Calculated properties

compound, space group, system, theory, remark, result
VScP, Pnma, -, r²SCAN, "metallic, and in good metals electrons carry most of the heat", bulk-to-shear modulus ratio 1.34; longitudinal wave velocity 7.70 km/s; shear-wave speed cs 4.71 km/s; average sound velocity 5.20 km/s; ΘD 625 K; theoretical minimum κL 1.6 W/m·K
ULi2O3, Cmmm, -, r2SCAN+U, -, effective mass of electrons along the crystallographic c axis 3.1 mₑ; conduction-band effective mass along a 6.7 mₑ; electron mass parallel to the b-axis 8.2 mₑ
C7H8S, P2_1/c, -, r2SCAN+rVV10 shifted to the HSE06 gap, -, direct absorption onset at α = 1 μm⁻¹ 4.85 eV; calculated absorption onset relative to the band gap 0.13 eV; direct absorption onset at α = 10 μm⁻¹ 4.93 eV; direct absorption coefficient at 589 nm 0.00 per μm; η_max of an ideal 0.5 μm thick solar cell (direct transitions only) 0.0 %
AuRhNb, I4mm, -, r²SCAN, -, ΔEf -0.4 eV atom⁻¹
Na3Ag3P2, R-3m, -, r²SCAN, -, distance to the convex hull 31 meV atom⁻¹; crystal binding energy relative to isolated atoms 2.64 eV atom⁻¹; calculated density 4.25 g cm⁻³
YLa3O6, R-3, "gap: HSE06, wavelength: 589, thickness: 500", "r2SCAN with independent particles and HSE06's gap, at long wavelengths", -, index of refraction n(λ → ∞) at the independent-particle level 1.931; zero-frequency birefringence at the independent-particle level 0.009
Zn(NH3)CO3, Pna2_1, electrons, HSE06 + spin-orbit coupling, -, Seebeck coefficient S at T = 900 K and doping concentration 1e+18 cm⁻³ -576 uV/K; Seebeck coefficient S at T = 900 K and doping concentration 1e+19 cm⁻³ -378 uV/K; Seebeck coefficient S at T = 900 K and doping concentration 1e+20 cm⁻³ -190 uV/K
glassy TiSiOx (Ti:Si = 89:11), -, -, r2SCAN+rVV10, a learned potential made the glass, Cahill minimum lattice thermal conductivity at room temperature 1.2 W/m·K; Cahill–Pohl κ_min in the high-temperature limit 1.4 W/m·K; longitudinal sound velocity 6.01 km/s; shear-wave velocity VS 3.37 km/s
Pb3La4, I-43d, -, r²SCAN, -, interband ε2 at 3 eV 13; interband ε2 at 5 eV 10
Ba4Sb3AsO14, C2/m, -, SevenNet-l3i5 (machine-learned potential), doubtful: the cell and its end members may not have kept one structure, enthalpy of mixing ΔH_mix from the Imma end members Ba2Sb2O7 and Ba2As2O7 -6.543 meV atom⁻¹
HgZn10Tl, I41/amd, -, r²SCAN, -, cell volume per atom 17 Å³/atom
Cr2GeC, R-3m, -, r²SCAN, -, mean imaginary dielectric constant ε₂ due to interband transitions at wavelengths of 800 to 2500 nm 32
Cu2AgF6, C2/m, -, r2SCAN+U, -, distance to the convex hull 21 meV atom⁻¹; calculated density 5.05 g cm⁻³
Mg3Al13O2, P-3m1, -, r²SCAN, -, "minimum over directions of the phonon-limited resistivity ρ at room temperature (r2SCAN, with SOC correction if any) 5.19 μΩ·cm"
NpIBr3, Pmma, -, r2SCAN+rVV10 shifted to the HSE06 gap, -, calculated absorption onset relative to the band gap 0.44 eV; direct absorption onset at α = 10 μm⁻¹ 2.75 eV; direct absorption coefficient at 589 nm 0.69 per μm; η_max of an ideal 0.5 μm thick solar cell (direct transitions only) 16.5 %
Al2HfO5, Cmcm, -, r²SCAN, -, modulus of rigidity (G) 85 GPa; E-modulus 220 GPa